TiMoCN (P63mc, No. 186) was studied in r²SCAN, where its unit-cell parameter a equals 2.915 Å and its lattice constant c equals 11.13 Å.